At the DFT-r2SCAN level, Ca2 Pd1 Pt4 Sn3 (P$\bar{4}$m2, no. 115) shows an average Bader volume of Ca of 13.8 Å^3, an average Bader volume of Pd of 19.5 Å^3, an average Bader volume of Pt of 24.8 Å^3 and an average Bader volume of Sn of 20.7 Å^3.

At the DFT-PBEsol level, YScAlInN4 (Cm) shows an ε$_{s}$ of 45.7.

According to DFT-r2SCAN, SrZnF4 (P21/c) has a distance to the convex hull of 52 meV atom⁻¹, a cohesive energy (E$_{coh}$) of 4.49 eV atom⁻¹ and a ρ$_{calc}$ of 4.61 g/cc.

At the DFT-r2SCAN level, As2 Ba2 O6 Pb1 (R$\bar{3}$m, no. 166) shows an As–O nearest-neighbor distance of 1.76 Å, a Pb–O nearest-neighbor distance of 2.57 Å and a Ba–O nearest-neighbor distance of 2.77 Å.

At the DFT-r2SCAN level, a neutral Si-on-C antisite in Nb4AuSiC2 (P-6m2) (32-atom cell) shows a density of states within about 0.4 eV of the Fermi energy of 0.494 states/eV per atom.

At the DFT-r2SCAN level, Hf1 Ir2 Pd1 (P4/mmm, no. 123) shows an unscreened Drude ħω_p of 5.50 eV, a minimum unscreened plasma energy over polarizations of 4.88 eV, a lowest plasmon excitation energy of 10.47 eV, a total solar absorptance of an opaque surface of 42 %, a daylight transmission at 10 nm thickness of 24 % and an energy width ΔE of the hyperbolic window of 0.00 eV.

According to r2SCAN+U, mullite-type BiMn$_{2}$O$_{5}$ (remark: without LO-TO splitting) has a top zone-centre optical mode of 668 cm^-1.

At the r2SCAN+rVV10 with HSE06 band edges level, a F substitutional on Br in C$_{12}$H$_{18}$Br$_{4}$ (Cc, no. 9) (site 4a at 0.28 0.33 0.79, in equilibrium with the phases into which the crystal would decompose) (remark: further charges may be stable) shows an E$_{form}$ at the VBM (q = 0) of 0.60 eV.

At the PET-MAD-S 1.6 (machine-learned potential) level, Ge1 Pb1 Si8 (R3m, no. 160) shows a VRH shear modulus G of 44.45 GPa, an E$_{Hill}$ of 111.0 GPa, an elastic constant C$_{11}$ of 137.0 GPa, an elastic constant C$_{12}$ of 43.33 GPa, an elastic constant C$_{13}$ of 37.39 GPa and an elastic constant C$_{33}$ of 153.8 GPa.

At the r2SCAN+rVV10 shifted to the HSE06 gap level, Cr1 Ga1 Se3 (Cmc2$_{1}$, no. 36) shows a refractive index n$_{a}$ at 589 nm of 3.62, a RI at 589 nm (along b) of 3.64 and an index of refraction along c at a wavelength of 589 nm of 3.66.

At the DFT-HSE06 level, Y3As2Bi (P-3m1) shows a wavenumber of the lowest-lying optical phonon at the Brillouin zone centre (negative if imaginary) of 82.96 cm^-1.

At the DFT-r2SCAN level, O6 Sc1 Sr2 Ta1 (C2/m, no. 12) (remark: has imaginary modes) shows a lowest phonon frequency ω$_{min}$ (imaginary shown as negative) of -53 cm^-1 and a phonon cutoff frequency of 840 cm^-1.